P63/mmc Ho(10-10) on I-42d CaGeN2(100)
functional: r2SCAN+rVV10
remark: this method failed a lab check: work of separation
work of separation: 3.86 J/m²

film of cubic MgO(100) on cubic NaBr(100)
functional: r2SCAN+rVV10
work of separation: 0.260 J/m²
shortest nearest-neighbor distance across the interface: 3.16 Å
interface dipole: 0.459 eV

film of trigonal La2O3(0001) on tetragonal Sm2O2Te(101), coincidence cell 2
functional: r2SCAN+rVV10
work of separation: 0.959 J/m²
shortest nearest-neighbor distance across the interface: 2.30 Å
interface dipole: 0.736 eV

Fm-3m Ca(100) on Fm-3m Ni(100)
functional: r2SCAN+rVV10
work of separation: 2.51 J/m²
shortest nearest-neighbor distance across the interface: 2.59 Å
Φ(Ca) − Φ(Ni): -2.22 eV

Fd-3m Bi2Ir2O7(111) on R-3m YOF(0001)
functional: r2SCAN+rVV10
remark: this method failed a lab check: work of separation
work of separation: 1.22 J/m²

Fm-3m MgO(100) on I41/amd BaCu2O2(001), fit 2
functional: r2SCAN+rVV10
work of separation: 0.811 J/m²
shortest nearest-neighbor distance across the interface: 2.10 Å
interface dipole: 0.922 eV

PtI2 in bilayer form
functional: r2SCAN+rVV10
work of separation: 0.365 J/m²
in-plane interlayer spring constant per unit area (k_∥): 26.4 GPa/nm
vdW gap between facing atomic planes: 0.489 Å

Cd(0001)/S-terminated 211 MAX-structured Ti2SC(0001)
functional: r2SCAN+rVV10
work of separation: 1.18 J/m²
metal–substrate work of adhesion W_a (not exceeding 2σ_metal): 0.92 J/m²
Young–Dupré contact angle: 0 deg
interfacial distance: 2.74 Å

Ni(001)/Al2O3(100) (β-gallia type)
functional: r2SCAN+rVV10
remark: this method failed a lab check: a work of adhesion's change between two substrates
work of separation: 0.910 J/m²
metal–substrate work of adhesion W_a (not exceeding 2σ_metal): 0.907 J/m²
Young–Dupré contact angle: 134 deg
measured: Ni on Al2O3: work of adhesion = 0.645 J/m² (solid metal)

film of rhombohedral NiTiO3(0001) on hexagonal AcCl3(10-10)
functional: r2SCAN+rVV10
work of separation: 0.29 J/m²
shortest nearest-neighbor distance across the interface: 2.24 Å
interface dipole: -1.22 eV

film of tetragonal ZnSnP2(110) on cubic AlP(110)
functional: r2SCAN+rVV10
work of separation: 2.11 J/m²
distance between the closest film and substrate atoms: 2.34 Å
interface dipole: 0.03 eV

film of cubic PdAs2(100) on cubic TaC(100)
functional: r2SCAN+rVV10
work of separation: 1.34 J/m²
shortest nearest-neighbor distance across the interface: 2.72 Å
Φ(PdAs2) − Φ(TaC): 1.24 eV